Simulation summary

We ran HSE06 on InGaTeO₆ (P4₂nm) and found that its volume of the unit cell (18 atoms) is 203.2 Å³.
We ran r2SCAN on Ti₂W₇ (P3̄m1) and found that its volume of the unit cell is 142.2 Å³ and its number of formula units Z is 1.
When Bi2O2(TeO3) (Cmce) is calculated with r2SCAN+rVV10, the volume of the unit cell is 2061 Å³ and the number of atoms in the cell is 128.
We ran r2SCAN on ordered HgSe₀.₇₅S₀.₂₅ (P4̄3m) (remark: doubtful) and found that its volume of the unit cell is 230.2 Å³ and its number of atoms in the cell is 8.
We ran SevenNet-0 (machine-learned potential) on ordered CaBr₁.₅I₀.₅ (P6̄m2) and found that its volume of the unit cell (6 atoms) is 256.7 Å³ and its volume per atom is 42.78 Å³.
When Ti₃Co₃Ge₂Si (P6̄2m) is calculated with PBEsol, the volume of the unit cell is 117.4 Å³ and the number of atoms in the cell is 9.
We ran PBEsol on BaCaZr₂O₆ (P4/mmm) and found that its volume of the unit cell is 142.0 Å³ and its number of formula units Z is 1.
When Pb₂HgSnSe₄ (P2/m) is calculated with mBEEF, the volume of the unit cell is 219.7 Å³, the number of formula units Z is 1 and the volume per atom is 27.46 Å³.
When CoSi (C2/m) is calculated with r2SCAN, the volume of the unit cell is 184.4 Å³ and the number of formula units Z is 8.
When Mn₃Ti(PO₄)₄ (Pm) is calculated with r2SCAN+U, the volume of the unit cell (24 atoms) is 284.2 Å³ and the volume per atom is 11.84 Å³.
When RbMg₈Se₈Br (Amm2) is calculated with r2SCANh, the volume of the unit cell (Z = 2) is 990.7 Å³.
We ran PBE on 2H-SiC and found that its volume of the unit cell (4 atoms) is 41.84 Å³ and its volume per atom is 10.46 Å³.
We ran r2SCAN+rVV10 on SiSe₃ (Cc) and found that its volume of the unit cell is 423.2 Å³ and its number of atoms in the cell is 16.
When Ge₂BiSbTe₅ (Cm) is calculated with PBEsol, the volume of the unit cell (Z = 2) is 551.4 Å³.
We ran optB86b-vdW on Pt₄Zn (I4/m) and found that its volume of the unit cell is 150.8 Å³ and its number of atoms in the cell is 10.
We ran vdW-DF3-opt1 on AlB₃N₄ (P4̄m2) and found that its volume of the unit cell is 55.57 Å³ and its number of formula units Z is 1.
We ran r2SCAN on HfMnRh₂ (Fm3̄m) and found that its volume of the unit cell is 250.1 Å³ and its number of atoms in the cell is 16.
When MgB2F8 (C2/m) is calculated with rVV10, the volume of the unit cell is 254.8 Å³, the number of formula units Z is 2 and the volume per atom is 11.58 Å³.
When CuSbTe (Pmn2₁) is calculated with PBEsol, the volume of the unit cell (Z = 2) is 139.6 Å³.
We ran PET-MAD-S 1.6 (machine-learned potential) on Nb3Ge5As (C2) and found that its volume of the unit cell is 292.1 Å³ and its number of formula units Z is 2.
When BeCdGeO₄ (I4̄) is calculated with MACE-MPA-0+D3(BJ) (machine-learned potential), the volume of the unit cell is 171.4 Å³ and the number of formula units Z is 2.
When Hf₅Te₄ (I4/m) is calculated with PBEsol, the volume of the unit cell is 419.2 Å³, the number of atoms in the cell is 18 and the volume per atom is 23.29 Å³.
We ran r2SCAN on ordered Sr₃Ge₀.₇₅Si₀.₂₅O₂ (I23) and found that its volume of the unit cell is 1067 Å³ and its number of atoms in the cell is 48.
When Ba₃Pt₄Sb₂ (P6̄2m) is calculated with r2SCAN+rVV10, the volume of the unit cell is 251.1 Å³ and the number of atoms in the cell is 9.
We ran r2SCAN+rVV10 on C₆H₆BrN₅ (P2₁) and found that its volume of the unit cell is 398.9 Å³ and its number of formula units Z is 2.
When Li₆In₅Al (P3m1) is calculated with PBE, the volume of the unit cell is 235.2 Å³ and the number of atoms in the cell is 12.
When ordered Ba₀.₅Sr₀.₅Po (P4/mmm) is calculated with HSE06, the volume of the unit cell (4 atoms) is 173.4 Å³.
We ran HSE06 on MgLaAuGe₂ (I4̄m2) and found that its volume of the unit cell (Z = 2) is 211.4 Å³ and its volume per atom is 21.14 Å³.
When NbTi₂VO₈ (Cmm2) is calculated with PBE, the volume of the unit cell (Z = 2) is 262.0 Å³.
We ran MEAM (force field) on PtNi₃ (Pmmm) and found that its volume of the unit cell is 47.83 Å³ and its number of formula units Z is 1.
We ran r2SCAN on ScPd₄Cd₃ (I4/mmm) and found that its volume of the unit cell is 271.5 Å³ and its number of formula units Z is 2.
We ran r2SCAN on Fe₄Co₃ (I4/mmm) and found that its volume of the unit cell is 160.7 Å³ and its number of atoms in the cell is 14.